DFT results

MgZr(PO$_{4}$)$_{2}$·4H$_{2}$O (P-1, no. 2)
functional: DFT-r2SCAN
isochoric heat capacity (50 K): 46 J/(mol K)
isochoric heat capacity (100 K): 130 J/(mol K)
isochoric heat capacity (200 K): 254 J/(mol K)
isochoric heat capacity (298 K): 331 J/(mol K)
isochoric heat capacity (600 K): 446 J/(mol K)
isochoric heat capacity (1000 K): 506 J/(mol K)

intermetallic BaSrMgGa (F-43m, no. 216)
functional: DFT-r2SCAN
energy above hull: 109 meV/atom
cohesive energy: 2.29 eV/atom
states at Fermi level: 0.96 per eV per atom
unenhanced Sommerfeld coefficient: 9.08 mJ/(mol K²)
density: 3.81 g/cm³

potassium chromium arsenide (K$_{2}$CrAs$_{2}$) (Ibam, no. 72)
functional: r²SCAN+rVV10
energy above hull: 43 meV/atom
cohesive energy: 2.81 eV/atom
states at Fermi level: 0.73 per eV per atom
unenhanced Sommerfeld coefficient: 8.55 mJ/(mol K²)
density: 3.16 g/cm³

GaS (R3m)
functional: r²SCAN+rVV10
isochoric heat capacity (50 K): 11.0 J/(mol K)
isochoric heat capacity (100 K): 24.4 J/(mol K)
isochoric heat capacity (200 K): 39.4 J/(mol K)
isochoric heat capacity (298 K): 44.6 J/(mol K)
isochoric heat capacity (600 K): 48.4 J/(mol K)
isochoric heat capacity (1000 K): 49.4 J/(mol K)
experiment: GaS (P63/mmc): heat capacity 10.998 cal/(mol K) (298 K)

strontium gallium phosphide (SrGa$_{2}$P$_{2}$) (R-3m, no. 166)
functional: DFT-r2SCAN
isochoric heat capacity (50 K): 30.5 J/(mol K)
isochoric heat capacity (100 K): 69.5 J/(mol K)
isochoric heat capacity (200 K): 104.0 J/(mol K)
isochoric heat capacity (298 K): 114.5 J/(mol K)
isochoric heat capacity (600 K): 122.0 J/(mol K)
isochoric heat capacity (1000 K): 123.5 J/(mol K)

intermetallic TaWMo$_{2}$ (Imm2, no. 44)
functional: DFT-r2SCAN
energy above hull: 17 meV/atom
cohesive energy: 6.92 eV/atom
states at Fermi level: 0.39 per eV per atom
unenhanced Sommerfeld coefficient: 3.72 mJ/(mol K²)
density: 14.27 g/cm³
formation energy with spin-orbit coupling: -0.126 eV/atom

scandium zirconium nitride (Sc$_{5}$ZrN$_{6}$) (C2/m, no. 12)
functional: DFT-r2SCAN
energy above hull: 0.0 meV/atom
cohesive energy: 6.73 eV/atom
states at Fermi level: 0.13 per eV per atom
unenhanced Sommerfeld coefficient: 3.6 mJ/(mol K²)
density: 4.83 g/cm³

Be6NiZn (R-3m), (11-20) surface, 3.7 Å film
functional: PBEsol+DMFT
electronic heat capacity coefficient γ: 9.400 mJ/(mol K²)

cesium rhodium arsenide (CsRh$_{2}$As$_{2}$) (I4/mmm, no. 139), (101) surface plane, 7.7 Å film
functional: PBEsol+DMFT
electronic heat capacity coefficient γ: 11.655 mJ/(mol K²)

Sr2SiO4 (Fddd)
functional: DFT-r2SCAN
isochoric heat capacity (50 K): 25.2 J/(mol K)
isochoric heat capacity (100 K): 63.0 J/(mol K)
isochoric heat capacity (200 K): 106.4 J/(mol K)
isochoric heat capacity (298 K): 130.2 J/(mol K)
isochoric heat capacity (600 K): 158.9 J/(mol K)
isochoric heat capacity (1000 K): 168.7 J/(mol K)
experiment: Sr2SiO4 (phase not stated): heat capacity 32.09 cal/(mol K) (298 K)

uranium chromium antimonide (U$_{3}$CrSb$_{5}$) (P6$_{3}$/mcm, no. 193)
functional: DFT-r2SCAN
energy above hull: 0.0 meV/atom
cohesive energy: 4.19 eV/atom
states at Fermi level: 0.70 per eV per atom
unenhanced Sommerfeld coefficient: 14.94 mJ/(mol K²)
density: 9.92 g/cm³
formation energy with spin-orbit coupling: -0.563 eV/atom

lithium ruthenium oxide (LiRuO$_{3}$) (Pnma, no. 62)
functional: PBEsol+DMFT
electronic heat capacity coefficient γ: 13.930 mJ/(mol K²)

intermetallic In$_{4}$FeRu$_{3}$Ga$_{4}$ (Imm2, no. 44)
functional: PBEsol+DMFT
electronic heat capacity coefficient γ: 31.57 mJ/(mol K²)

intermetallic Mg$_{8}$GaSn$_{2}$ (C2/m, no. 12)
functional: DFT-r2SCAN
energy above hull: 99 meV/atom
cohesive energy: 2.18 eV/atom
states at Fermi level: 0.35 per eV per atom
unenhanced Sommerfeld coefficient: 9.1 mJ/(mol K²)
density: 3.39 g/cm³
formation energy with spin-orbit coupling: -0.088 eV/atom

calcium cobalt platinum germanide (CaCoPtGe$_{2}$) (I-4m2, no. 119)
functional: DFT-r2SCAN
energy above hull: 7 meV/atom
cohesive energy: 4.67 eV/atom
states at Fermi level: 0.34 per eV per atom
unenhanced Sommerfeld coefficient: 4.05 mJ/(mol K²)
density: 8.26 g/cm³
formation energy with spin-orbit coupling: -0.614 eV/atom

intermetallic Sc$_{2}$Pt (Pnma, no. 62)
functional: DFT-r2SCAN
energy above hull: 0.0 meV/atom
cohesive energy: 5.63 eV/atom
states at Fermi level: 0.96 per eV per atom
unenhanced Sommerfeld coefficient: 6.78 mJ/(mol K²)
density: 7.75 g/cm³
formation energy with spin-orbit coupling: -1.046 eV/atom

yttrium molybdenum carbide (Y$_{2}$Mo$_{2}$C$_{3}$) (C2/m, no. 12)
functional: PBEsol+DMFT
electronic heat capacity coefficient γ: 4.270 mJ/(mol K²)

ScPSe (Pnma, no. 62)
functional: DFT-r2SCAN
energy above hull: 71 meV/atom
cohesive energy: 4.71 eV/atom
states at Fermi level: 0.04 per eV per atom
unenhanced Sommerfeld coefficient: 0.27 mJ/(mol K²)
density: 4.66 g/cm³

BaZr4(PO4)6 (R-3)
functional: DFT-r2SCAN
isochoric heat capacity (50 K): 105 J/(mol K)
isochoric heat capacity (100 K): 252 J/(mol K)
isochoric heat capacity (200 K): 452 J/(mol K)
isochoric heat capacity (298 K): 574 J/(mol K)
isochoric heat capacity (600 K): 752 J/(mol K)
isochoric heat capacity (1000 K): 822 J/(mol K)

cobalt nickel indium antimonide (CoNiInSb) (Pmma, no. 51), +1.5% biaxial strain in the (100) plane
functional: PBEsol+DMFT
electronic heat capacity coefficient γ: 25.412 mJ/(mol K²)

intermetallic Nb$_{6}$FeSn$_{2}$ (P-62m, no. 189)
functional: DFT-r2SCAN
energy above hull: 135 meV/atom
cohesive energy: 5.60 eV/atom
states at Fermi level: 0.62 per eV per atom
unenhanced Sommerfeld coefficient: 13.23 mJ/(mol K²)
density: 8.61 g/cm³
formation energy with spin-orbit coupling: -0.069 eV/atom

SrB2O4 (P21/c)
functional: DFT-r2SCAN
vibrational entropy (50 K): 4.9 J/(mol K)
vibrational entropy (100 K): 19.6 J/(mol K)
vibrational entropy (200 K): 53.9 J/(mol K)
vibrational entropy (298 K): 86.8 J/(mol K)
vibrational entropy (600 K): 172.2 J/(mol K)
vibrational entropy (1000 K): 251.3 J/(mol K)

calcium zinc phosphide (CaZn$_{2}$P$_{2}$) (P-3m1, no. 164)
functional: DFT-r2SCAN
vibrational entropy (50 K): 11.5 J/(mol K)
vibrational entropy (100 K): 44.5 J/(mol K)
vibrational entropy (200 K): 105.5 J/(mol K)
vibrational entropy (298 K): 149.0 J/(mol K)
vibrational entropy (600 K): 232.5 J/(mol K)
vibrational entropy (1000 K): 295.5 J/(mol K)

Ti5CoZn4 (P4/mmm)
functional: PBEsol+DMFT
electronic heat capacity coefficient γ: 18.30 mJ/(mol K²)